Calculated properties

formula; symmetry; method; remark; result; experiment
tetragonal MoFeO4Cl; No. 129; r2SCAN with spin–orbit coupling; -; orbital moments (spins along c, Cl) 0.001 μB; -
non-crystalline SiO0.332N1.112; -; r2SCAN+rVV10; a learned potential made the glass; "harmonic heat capacity (500 K) 0.957 J/(g K); harmonic heat capacity (600 K) 1.03 J/(g K)"; -
rhombohedral Y2GeCl2; No. 166; r2SCAN+rVV10; -; "layer electron affinity 4.07 eV; layer thickness between outermost nuclei 6.35 Å; layer strain when freed 0.0 %; layer spacing in the crystal 9.21 Å; shortest contact between layers 3.71 Å"; -
monoclinic VRa2S4; No. 11; HSE06; -; sizes of the largest moments within atomic spheres (V) 0.89 μB; -
K3PaTa2O9; P-3m1; r2SCAN with spin–orbit coupling; -; "valence spin splitting 0.00 meV; valence spin splitting coefficient α 0.00 eV Å; conduction spin splitting 0.00 meV; conduction spin splitting coefficient α 0.00 eV Å"; -
rhombohedral Zn2Pb2SSe3; No. 160; r2SCAN+rVV10; -; volume 27.9 Å³ per atom; -
α-Dy2S3; -; r2SCAN; -; "highest phonon frequency 350 cm-1; mean phonon frequency 187 cm-1; Debye temperature of the mean phonon frequency 358 K; widest phonon gap 11 cm-1; zero point energy 34.7 meV/atom; isochoric specific heat at 298 K 0.274 J/(g K)"; Debye temperature 370 K (α)
trigonal As9F; No. 147; r2SCAN+rVV10; -; formation energy -0.26 eV per atom; -